BiRuSe (P21/c), holes
functional: HSE06 + spin-orbit coupling
Seebeck coefficient at 900 K (doping 1e+18 per cm³): 163 μV/K
Seebeck coefficient at 900 K (doping 1e+19 per cm³): 483 μV/K
Seebeck coefficient at 900 K (doping 1e+20 per cm³): 316 μV/K
Seebeck coefficient at 900 K (doping 1e+21 per cm³): 142 μV/K

trigonal MgAl$_2$O$_4$ (P3m1, no. 156)
functional: r²SCAN shifted to the HSE06 gap
refractive index at long wavelengths: 1.67
electronic permittivity: 2.79
refractive index at 589 nm: 1.68
birefringence at long wavelengths: 0.000
birefringence at 589 nm: 0.000
Abbe number: 77
experimental value: MgAl2O4 (Fd-3m): electronic permittivity = 3 (square of refractive index); MgAl2O4 (spinel, Fd-3m): refractive index = 1.727 (at 589 nm, depends strongly on impurities)

monoclinic Ba$_2$ScAlO$_5$ (Cm, no. 8)
functional: r2SCAN
volume: 16 Å³/atom

Ba2ZnSbS5 (Cmc21)
functional: r²SCAN+rVV10
mean Bader charge (Ba): 1.48 e
mean Bader charge (Zn): 0.92 e
mean Bader charge (Sb): 1.45 e
mean Bader charge (S): -1.06 e

monoclinic KNa$_4$BiO$_5$ (C2/m, no. 12)
functional: r2SCAN
energy above hull: 36 meV/atom
cohesive energy: 3.42 eV/atom
density: 4.09 g/cm³
formation energy with spin-orbit coupling: -1.413 eV/atom

cubic Sc$_4$Rh$_7$P$_6$ (Im-3m, no. 229)
functional: r2SCAN
interband ε2 (0.5 eV): 15
interband ε2 (0.75 eV): 11
interband ε2 (1 eV): 32
interband ε2 (1.25 eV): 22
interband ε2 (1.5 eV): 28
interband ε2 (2 eV): 15

tetragonal Al$_2$CO (I-42d, no. 122), at T = 300 K
functional: r2SCAN
lattice thermal conductivity within one 100 nm grain (a): 26 W/(m K)
lattice thermal conductivity within one 100 nm grain (b): 26 W/(m K)
lattice thermal conductivity within one 100 nm grain (c): 28 W/(m K)

monoclinic ZnNiF$_5$ (C2/c, no. 15)
functional: HSE06
calculated least direct gap: 3.26 eV